{"formula": "CsNb5W4Si18N36", "sg": "Amm2", "xc": "DFT-r2SCAN", "volume of the unit cell (128 atoms) [Å³]": 1738}
{"formula": "GeTe", "sg": "P63/mmc", "xc": "MS0", "volume of the unit cell [Å³]": 104.6, "number of atoms in the cell": 4}
{"formula": "BaTlO3", "sg": "Pm-3m", "xc": "MACE-MPA-0 (machine-learned potential)", "volume of the unit cell (Z = 1) [Å³]": 83.30}
{"formula": "Er3GaS6", "sg": "Pnnm", "xc": "DFT-r2SCAN", "volume of the unit cell (40 atoms) [Å³]": 794.4, "volume per atom [Å³]": 19.86}
{"formula": "GaAl3P3Sb", "sg": "Amm2", "xc": "DFT-r2SCAN", "volume of the unit cell [Å³]": 360.8, "number of formula units Z": 2}
{"formula": "wurtzite HgSe", "xc": "r²SCAN+rVV10", "volume of the unit cell [Å³]": 116.1, "number of formula units Z": 2}
{"formula": "FeRh2In", "sg": "P4/mmm", "xc": "DFT-PBEsol", "volume of the unit cell (Z = 1) [Å³]": 58.47}
{"formula": "CdNiC2O6", "sg": "R-3", "xc": "SevenNet-0 (machine-learned potential)", "volume of the unit cell (hexagonal axes) [Å³]": 317.0, "number of formula units Z": 3}
{"formula": "Ag3SbTe4", "sg": "I-42m", "xc": "r²SCAN+D3(BJ)", "volume of the unit cell [Å³]": 520.4, "number of formula units Z": 2, "volume per atom [Å³]": 32.53}
{"formula": "Bi4Se3", "sg": "R-3m", "xc": "vdW-DF3-opt2", "volume of the unit cell (hexagonal axes) [Å³]": 639.8, "number of atoms in the cell": 21}
{"formula": "FeMn2Pb2O8", "sg": "P2_1/m", "xc": "PBE+U", "volume of the unit cell (26 atoms) [Å³]": 398.8}
{"formula": "Re3Ga", "sg": "I4/mmm", "xc": "PET-OMat-S (machine-learned potential)", "volume of the unit cell [Å³]": 119.5, "number of atoms in the cell": 8}
{"formula": "Au2Sn3In", "sg": "P-6m2", "xc": "DFT-r2SCAN", "volume of the unit cell (Z = 1) [Å³]": 147.0, "volume per atom [Å³]": 24.50}
{"formula": "Pt2AgCu5", "sg": "Cmmm", "xc": "DFT-PBEsol", "volume of the unit cell (16 atoms) [Å³]": 207.8}
{"formula": "Sr2MoO4", "sg": "Fmmm", "xc": "AM05", "volume of the unit cell [Å³]": 390.0, "number of atoms in the cell": 28}
{"formula": "Mn2Au3Si", "sg": "Cmcm", "xc": "DFT-r2SCAN", "volume of the unit cell (24 atoms) [Å³]": 393.1, "volume per atom [Å³]": 16.38}
{"formula": "Sc3GaO6", "sg": "R3", "xc": "MACE-MPA-0 (machine-learned potential)", "volume of the unit cell (hexagonal axes, Z = 3) [Å³]": 344.5, "volume per atom [Å³]": 11.48}
{"formula": "Sr2WO4S", "sg": "P-1", "xc": "DFT-r2SCAN", "volume of the unit cell [Å³]": 1499, "number of atoms in the cell": 80, "volume per atom [Å³]": 18.74}
{"formula": "GeSi7", "sg": "R3", "xc": "DFT-PBE", "volume of the unit cell (hexagonal axes) [Å³]": 451.1, "number of formula units Z": 3, "volume per atom [Å³]": 18.80}
{"formula": "Mn5Pd", "sg": "P4/mmm", "xc": "DFT-PBEsol", "remark": "doubtful", "volume of the unit cell [Å³]": 69.15, "number of atoms in the cell": 6, "volume per atom [Å³]": 11.53}
{"formula": "In2AsSb", "sg": "P-4m2", "xc": "PET-OMAD-S (machine-learned potential)", "volume of the unit cell [Å³]": 125.4, "number of formula units Z": 1}
{"formula": "LaOBr", "sg": "P4/nmm", "xc": "r²SCAN+rVV10", "volume of the unit cell [Å³]": 127.3, "number of formula units Z": 2}
{"formula": "Fe2TeO6", "sg": "P42/mnm", "xc": "DFT-PBEsol", "remark": "doubtful", "volume of the unit cell (18 atoms) [Å³]": 176.7}
{"formula": "Cs5Pt2At", "sg": "I4/mcm", "xc": "DFT-r2SCAN", "volume of the unit cell (Z = 4) [Å³]": 1492}